Calculated properties

With DD-RSH-CAM, we obtain for a Se self-interstitial (Seᵢ) in ordered SrSe₀.₂₅S₀.₇₅ [C2/m, monoclinic] a transition level above valence band (+2/+1) of 0.73 eV, a transition level below conduction band (+2/+1) of 3.32 eV, a transition level above valence band (+1/0) of 0.75 eV and a transition level below conduction band (+1/0) of 3.29 eV.
Calculations on a Li interstitial (Liᵢ) in 27R-carborundum with r2SCAN with HSE06 band edges yield a transition level above valence band (+1/0) of 2.86 eV and a transition level below conduction band (+1/0) of 0.06 eV.
With DFT-HSE06, we obtain for Sb on Te's site in In2TeSe4 [I4/m] a transition level above valence band (+1/0) of 1.14 eV, a transition level below conduction band (+1/0) of 0.92 eV, a transition level above valence band (0/-1) of 1.78 eV and a transition level below conduction band (0/-1) of 0.27 eV.
Calculations on a H interstitial (Hᵢ) in ordered MoSe₀.₅S₁.₅ [P3m1, trigonal] with DD-RSH-CAM yield a transition level above valence band (+1/0) of 1.13 eV and a transition level below conduction band (+1/0) of 0.07 eV.
With DD-RSH-CAM, we obtain for a substitutional Sb impurity at the Ge site (SbGe) in Ag₂GeS₃ [Cmc2₁, orthorhombic] a transition level above valence band (+1/0) of 0.99 eV, a transition level below conduction band (+1/0) of 1.07 eV, a transition level above valence band (0/-1) of 1.29 eV and a transition level below conduction band (0/-1) of 0.77 eV.
With r2SCAN with HSE06 band edges, we obtain for a substitutional N impurity at the O site (NO) in RbZn(HSeO₃)₂Cl [P2/c, monoclinic] (4g site at (0.25, 0.45, 0.12)) a transition level above valence band (+1/0) of 0.81 eV, a transition level below conduction band (+1/0) of 5.09 eV, a transition level above valence band (0/-1) of 1.63 eV and a transition level below conduction band (0/-1) of 4.27 eV.
With r2SCAN with HSE06 band edges, we obtain for a substitutional Sb impurity at the Ge site (SbGe) in BaGeSi₃O₉ [P-6c2, hexagonal] a transition level above valence band (+1/-1) of 4.48 eV and a transition level below conduction band (+1/-1) of 1.52 eV.
With DD-RSH-CAM, we obtain for a substitutional Ho impurity at the K site (HoK) in K₃(CO₃)F [R-3c, rhombohedral] (remark: further charges may be stable; 4f levels left out) a transition level above valence band (+2/0) of 6.98 eV and a transition level below conduction band (+2/0) of 2.27 eV.
Calculations on Nb on Sc's site in ScNbO4 [Pnc2] with DFT-HSE06 (remark: further charges may be stable) yield a transition level above valence band (+2/+1) of 3.67 eV, a transition level below conduction band (+2/+1) of 1.25 eV, a transition level above valence band (+1/-1) of 4.32 eV, a transition level below conduction band (+1/-1) of 0.60 eV and a transition level above valence band (-1/-2) of 4.60 eV.
Calculations on a substitutional F impurity at the O site (FO) in SrSnTeO₆ [P312, trigonal] with DFT-HSE06 yield a transition level above valence band (+1/0) of 3.47 eV, a transition level below conduction band (+1/0) of 1.13 eV, a transition level above valence band (0/-1) of 3.53 eV and a transition level below conduction band (0/-1) of 1.06 eV.
Calculations on a substitutional C impurity at the N site (CN) in Mg₄TiN₄ [P-1, triclinic] (Wyckoff position 2i (0.49, 0.81, 0.89)) with DFT-HSE06 yield a transition level above valence band (+1/0) of 0.66 eV, a transition level below conduction band (+1/0) of 2.12 eV, a transition level above valence band (0/-1) of 1.22 eV and a transition level below conduction band (0/-1) of 1.56 eV.
With DFT-HSE06, we obtain for F on O's site in AgPtO2 [P2/m] (site 2n at 0.41 0.5 0.77) a transition level above valence band (+1/0) of 1.61 eV and a transition level below conduction band (+1/0) of 0.04 eV.
With DFT-HSE06, we obtain for Si on Ga's site in hexagonal InGaO3 [P63/mmc] a transition level above valence band (+1/0) of 3.25 eV and a transition level below conduction band (+1/0) of 0.02 eV.
With DFT-HSE06, we obtain for a H interstitial (Hᵢ) in kesterite Ag₂ZnSnTe₄ a transition level above valence band (+1/-1) of 0.72 eV and a transition level below conduction band (+1/-1) of 0.16 eV.
Calculations on a substitutional Ba impurity at the Cs site (BaCs) in cesium scandium double molybdate [P-3m1, trigonal] with r2SCAN with HSE06 band edges (remark: further charges may be stable) yield a transition level above valence band (+1/0) of 3.89 eV and a transition level below conduction band (+1/0) of 1.31 eV.
With r2SCAN with HSE06 band edges, we obtain for interstitial Hf in Hf2ON2 [P1] (remark: further charges may be stable) a transition level above valence band (+1/0) of 2.88 eV, a transition level below conduction band (+1/0) of 0.28 eV, a transition level above valence band (0/-2) of 3.12 eV and a transition level below conduction band (0/-2) of 0.05 eV.
Calculations on a substitutional Al impurity at the Be site (AlBe) in Ag₂BeSiSe₄ [I-4, tetragonal] with r2SCAN with HSE06 band edges yield a transition level above valence band (+1/0) of 2.41 eV and a transition level below conduction band (+1/0) of 0.03 eV.
Calculations on a substitutional N impurity at the S site (NS) in moly disulfide [P6₃/mmc, hexagonal] with r2SCAN+rVV10 with HSE06 band edges (remark: The perfect crystal gains by a distortion that a defect or a carrier set off in another calculation, so it is probably unstable at 0 K, and these numbers are for the undistorted form) yield a transition level above valence band (0/-1) of 0.53 eV and a transition level below conduction band (0/-1) of 1.21 eV.
With DFT-HSE06, we obtain for a substitutional N impurity at the S site (NS) in AgMg₂GaS₄ [I-42m, tetragonal] (remark: further charges may be stable) a transition level above valence band (0/-1) of 0.88 eV and a transition level below conduction band (0/-1) of 2.38 eV.
Calculations on As on S's site in Th2S5 [Pbcn] (site 8d at 0.1 0.4 0.15) with r2SCAN with HSE06 band edges (remark: further charges may be stable) yield a transition level above valence band (+3/0) of 0.47 eV, a transition level below conduction band (+3/0) of 2.27 eV, a transition level above valence band (0/-1) of 0.61 eV and a transition level below conduction band (0/-1) of 2.12 eV.
Calculations on a W vacancy paired with a substitutional Mo impurity at the W site (VW–MoW) in 2H-tungsten(IV) selenide with DFT-HSE06 (remark: at or just beyond a band edge in HSE06) yield a transition level above valence band (+1/0) of 0.00 eV and a transition level below conduction band (+1/0) of 1.45 eV.
Calculations on a H interstitial (Hᵢ) in tungstyl chloride [Pmc2₁, orthorhombic] with DD-RSH-CAM (remark: further charges may be stable) yield a transition level above valence band (+1/0) of 3.02 eV and a transition level below conduction band (+1/0) of 1.61 eV.
Calculations on a substitutional F impurity at the Te site (FTe) in stannite-type Cu₂HgSiTe₄ with r2SCAN+rVV10 with HSE06 band edges yield a transition level above valence band (+1/-1) of 0.69 eV and a transition level below conduction band (+1/-1) of 0.15 eV.
With DFT-HSE06, we obtain for a substitutional Cl impurity at the O site (ClO) in K₄B₁₀O₁₅(OH)₄ [C2/c, monoclinic] (Wyckoff site 8f, x = 0.02, y = 0.21, z = 0.63) a transition level above valence band (+1/-1) of 4.86 eV and a transition level below conduction band (+1/-1) of 2.15 eV.
Calculations on a substitutional As impurity at the Hf site (AsHf) in hafnium(IV) oxide [Pca2₁, orthorhombic] with DD-RSH-CAM yield a transition level above valence band (+1/-1) of 3.24 eV and a transition level below conduction band (+1/-1) of 3.95 eV.
Calculations on a substitutional Mo impurity at the As site (MoAs) in xenotime-type scandium orthoarsenate with DD-RSH-CAM yield a transition level above valence band (+1/0) of 4.98 eV and a transition level below conduction band (+1/0) of 2.70 eV.
With r2SCAN with HSE06 band edges, we obtain for a substitutional Y impurity at the Ba site (YBa) in orthorhombic barium difluoride [Pnma, orthorhombic] a transition level above valence band (+1/0) of 8.23 eV, a transition level below conduction band (+1/0) of 0.89 eV, a transition level above valence band (0/-1) of 8.40 eV and a transition level below conduction band (0/-1) of 0.72 eV.
Calculations on a P vacancy (VP) in ordered AlAs₀.₅P₀.₅ [P-4m2, tetragonal] with DD-RSH-CAM (remark: further charges may be stable) yield a transition level above valence band (+3/+1) of 0.54 eV, a transition level below conduction band (+3/+1) of 1.57 eV, a transition level above valence band (+1/-1) of 1.70 eV and a transition level below conduction band (+1/-1) of 0.42 eV.
Calculations on Zn vacancy in wurtzite ZnO [P63mc] with PBE0 yield a transition level above valence band (+1/0) of 0.71 eV, a transition level above valence band (0/-1) of 1.11 eV and a transition level above valence band (-1/-2) of 1.47 eV.
With DFT-HSE06, we obtain for a N vacancy (VN) in Si₂(CN₂)N₂ [Aea2, orthorhombic] (Wyckoff 8b, (x, y, z) = (0.03, 0.09, 0.06)) (remark: further charges may be stable) a transition level above valence band (+1/0) of 2.95 eV, a transition level below conduction band (+1/0) of 2.84 eV, a transition level above valence band (0/-1) of 3.91 eV and a transition level below conduction band (0/-1) of 1.89 eV.
Calculations on S on F's site in Sr2NF [Fd-3m] with r2SCAN with HSE06 band edges (remark: further charges may be stable) yield a transition level above valence band (0/-1) of 0.79 eV and a transition level below conduction band (0/-1) of 1.66 eV.
With DFT-HSE06, we obtain for a substitutional Ge impurity at the P site (GeP) in ordered InAs₀.₂₅P₀.₇₅ [P-43m, cubic] a transition level above valence band (0/-1) of 0.21 eV and a transition level below conduction band (0/-1) of 0.93 eV.